Calculated properties

MgPNS2 (P21/c) by r2SCAN+rVV10 -> volume of the conventional unit cell 369.4 Å³, number of formula units Z 4
TiNb2O6 (P42nm) by DFT (r2SCAN) -> volume of the conventional unit cell (18 atoms) 204.3 Å³, volume per atom 11.35 Å³
rhombohedral Mg (R-3m, rhombohedral) by DFT (r2SCAN) -> volume of the conventional unit cell (hexagonal axes, 9 atoms) 203.6 Å³
orthorhombic Lu-Zn-Ni compound Lu2ZnNi2 (Immm, orthorhombic) by MACE-MPA-0 (machine-learned potential) -> volume of the conventional unit cell 175.4 Å³, number of atoms in the cell 10
monoclinic K2LiVO4 (potassium lithium vanadium oxide) (C2/m, monoclinic) by DFT (r2SCAN) -> volume of the conventional unit cell 480.6 Å³, number of formula units Z 4
YScAl2N4 (P4/mmm) by DFT (PBEsol) -> volume of the conventional unit cell 87.71 Å³, number of formula units Z 1
cubic K2ReBr6 by DFT (PBE) (remark: not the ground state) -> volume of the conventional unit cell (36 atoms) 1207 Å³, volume per atom 33.52 Å³
tetragonal LaCuAuGe2 (lanthanum copper gold germanide) (I-4m2, tetragonal) by DFT (r2SCAN) -> volume of the conventional unit cell 195.3 Å³, number of atoms in the cell 10, volume per atom 19.53 Å³
trigonal Cs2PtF6 (cesium platinum fluoride) (P-3m1, trigonal) by DFT (PBEsol) -> volume of the conventional unit cell (Z = 1) 166.0 Å³
trigonal HgCd2S2Te (P3m1, trigonal) by DFT (r2SCAN) -> volume of the conventional unit cell 344.1 Å³, number of formula units Z 2
cubic ScZn3B (scandium zinc boride) (Pm-3m, cubic) by DFT (PBE) -> volume of the conventional unit cell (Z = 1) 75.35 Å³
monoclinic PdCu2Sb2 (palladium copper antimonide) (P2_1/m, monoclinic) by DFT (PBEsol) -> volume of the conventional unit cell (70 atoms) 1228 Å³, volume per atom 17.55 Å³
trigonal Zr-Sn compound Zr10Sn7 (P-31m, trigonal) by DFT (r2SCAN) -> volume of the conventional unit cell 385.9 Å³, number of atoms in the cell 17
ZnTe (P6422) by PBE+D3 -> volume of the conventional unit cell 152.7 Å³, number of formula units Z 3
hexagonal Ga2CO (P-6m2, hexagonal) by MACE-MPA-0 (machine-learned potential) -> volume of the conventional unit cell 49.25 Å³, number of formula units Z 1
monoclinic Nb-W-Al compound Nb2WAl12 (Cm, monoclinic) by DFT (r2SCAN) -> volume of the conventional unit cell 493.9 Å³, number of atoms in the cell 30
orthorhombic In2SiSe5 (C222_1, orthorhombic) by r2SCAN+rVV10 -> volume of the conventional unit cell 889.3 Å³, number of atoms in the cell 32
Ca5Fe2Ge2 (Pbam) by DFT (PBE) -> volume of the conventional unit cell 445.1 Å³, number of formula units Z 2
orthorhombic Y-Co-Sn compound YCoSn (Pnma, orthorhombic) by DFT (r2SCAN) -> volume of the conventional unit cell 252.8 Å³, number of atoms in the cell 12
monoclinic Cu2Bi2O7 (copper bismuth oxide) (C2/m, monoclinic) by SevenNet-0 (machine-learned potential) (remark: doubtful: it relaxed to a cell whose proportions differ from the given one's by over 8%) -> volume of the conventional unit cell 359.5 Å³, number of formula units Z 2
orthorhombic WTe2 by r2SCAN+rVV10 -> volume of the conventional unit cell 316.1 Å³, number of formula units Z 4
AgAuF4 (I4/mcm) by r2SCAN+rVV10 -> volume of the conventional unit cell (Z = 4) 343.7 Å³
orthorhombic Pu(HF2)F2 (Cmcm, orthorhombic) by DFT (r2SCAN) -> volume of the conventional unit cell 334.3 Å³, number of formula units Z 4, volume per atom 13.93 Å³
tetragonal Pd2CoNiGe2 (palladium cobalt nickel germanide) (P-4m2, tetragonal) by SevenNet-l3i5 (machine-learned potential) -> volume of the conventional unit cell (Z = 1) 83.46 Å³, volume per atom 13.91 Å³